Simulation summary

r2SCAN meta-GGA predicts that hexagonal nickel bismuth telluride (Ni2BiTe) (#187) has a unit cell volume of 74.84 Å³ and a number of formula units Z of 1. DFT (PBE) gives HfZrTi2O8 (P2) a unit cell volume of 156.2 Å³ and a number of formula units Z of 1. r2SCAN meta-GGA gives HfV2O4 (I41/amd) a unit cell volume (28 atoms) of 289.5 Å³ and a volume per atom of 10.34 Å³. PET-OMat-S (machine-learned potential) predicts that Cu2HgZrS2Te2 (C2) has a unit cell volume of 413.9 Å³, a number of formula units Z of 2 and a volume per atom of 25.87 Å³. r2SCAN meta-GGA predicts that triclinic K2CsAs6P5 (#1) has a unit cell volume (Z = 1) of 443.1 Å³. DFT (PBE) predicts that triclinic Li3GaAs2Mo2O14 (#2) has a unit cell volume (Z = 1) of 260.6 Å³ and a volume per atom of 11.85 Å³. r²SCAN+rVV10 gives orthorhombic cesium manganese protactinium selenide (CsMnPaSe3) (#63) a unit cell volume of 722.2 Å³, a number of formula units Z of 4 and a volume per atom of 30.09 Å³. r2SCAN meta-GGA predicts that orthorhombic lanthanum cobalt germanide (La5CoGe2) (#55) has a unit cell volume of 456.2 Å³, a number of formula units Z of 2 and a volume per atom of 28.51 Å³.